Computed values

compound  symmetry  system  functional  result  experiment
CsBi5S8  C2/m  -  a learned potential, harmonic, at constant volume, on a structure that the potential relaxed and DFT didn't  harmonic vibrational heat capacity at T = 298 K using a machine-learning force field (MLFF) 333 J/(mol K)  -
zirconium silicon sulfide (ZrSiS)  P4/nmm  -  PBEsol  minimum optical phonon frequency ω_min at the Γ point (imaginary modes negative) 133.8 1/cm; coefficient of linear expansion at room temperature averaged over the three principal axes 7.769 ppm/K; linear thermal expansivity normal to the c-axis at room temperature 7.188 ppm/K; αc at room temperature 8.931 ppm/K; thermodynamic Grüneisen parameter γth at room temperature 1.505; heat capacity at room temperature under constant pressure 65.85 J/(mol K)  -
O3-NaScO2  R-3m  -  PBEsol, harmonic  ratio of upper to lower edge frequency of the lowest phonon band gap (PBEsol, 1 if no gap) 1; PBEsol zero-point energy 60.3 meV per atom; vibrational entropy at 298 K (PBEsol) 74.4 J/(mol K); vibrational heat capacity at 298 K from PBEsol harmonic phonon calculations 80.4 J/(mol K)  -
Zn7Al  Fm-3m  -  PBEsol, harmonic  ratio of upper to lower edge frequency of the lowest phonon band gap (PBEsol, 1 if no gap) 1.18; PBEsol zero-point energy 23.7 meV per atom; vibrational entropy at 298 K (PBEsol) 319.2 J/(mol K); vibrational heat capacity at 298 K from PBEsol harmonic phonon calculations 192.0 J/(mol K)  -
Ba2Ni3C6  P-3m1  -  PET-OMat, harmonic (on a structure that the potential relaxed and DFT didn't)  upper-to-lower edge frequency ratio of the lowest phonon band gap (machine-learning potential, 1 if no gap) 1; zero-point energy from a machine-learned potential 93.6 meV per atom; MLIP vibrational entropy S_vib at 298 K 254 J/(mol K); harmonic vibrational heat capacity at T = 298 K using a machine-learning force field (MLFF) 182 J/(mol K)  -
HfZnAl2  P4/mmm  -  r2SCAN, harmonic  first phonon band gap edge ratio from r2SCAN (upper/lower, 1 when there is no gap) 1; E_ZPE (r2SCAN) 38.2 meV per atom; r2SCAN phonon entropy Sph(298 K) 114.4 J/(mol K)  -
hexagonal-diamond Ge  P63/mmc  at 6 GPa  PET-OMAD-S (machine-learned potential)  298.15 K entropy 32.07 J/(mol K)  Ge (diamond cubic, Fd-3m) at ambient pressure: standard entropy = 7.432 cal/(mol K) (298.15 K)
La2CF  P-3m1  at: A  a learned potential, harmonic, at constant volume, on a structure that the potential relaxed and DFT didn't  harmonic vibrational heat capacity at T = 298 K using a machine-learning force field (MLFF) 90.8 J/(mol K)  -
LiCaC2N  P1  -  PET-MAD, harmonic (on a structure that the potential relaxed and DFT didn't)  upper-to-lower edge frequency ratio of the lowest phonon band gap (machine-learning potential, 1 if no gap) 1.03; zero-point energy from a machine-learned potential 90.2 meV per atom; MLIP vibrational entropy S_vib at 298 K 90.5 J/(mol K); harmonic vibrational heat capacity at T = 298 K using a machine-learning force field (MLFF) 88.0 J/(mol K)  -
Al3As2Sb  I-4m2  -  PET-OMAD-S (machine-learned potential)  minimum optical phonon frequency ω_min at the Γ point (imaginary modes negative) 69.10 1/cm; coefficient of linear expansion at room temperature averaged over the three principal axes 3.346 ppm/K; thermodynamic Grüneisen parameter γth at room temperature 0.404; heat capacity at room temperature under constant pressure 134.64 J/(mol K); 298.15 K entropy 180.18 J/(mol K)  -
ScRe4Si2  Cmmm  element: Sc  a learned potential, harmonic, on a structure that the potential relaxed and DFT didn't  upper-to-lower edge frequency ratio of the lowest phonon band gap (machine-learning potential, 1 if no gap) 1.58; zero-point energy from a machine-learned potential 39.2 meV per atom; MLIP vibrational entropy S_vib at 298 K 204.4 J/(mol K); Sc phonon band center (MLIP) 150 1/cm; single-axis rms vibrational amplitude of scandium at 298 K with a machine learning interatomic potential 0.089 angstrom  -
ordered InSe0.5S0.5  R-3m  temperature: 300  PET-OMAD, anharmonic (SCPH), at 300 K (on a structure that the potential relaxed and DFT didn't)  volume at room temperature from SCPH with a machine-learned potential 23.69 Å³/atom; vibrational entropy at 300 K by SCPH in a learned potential 87.8 J/(mol K)  -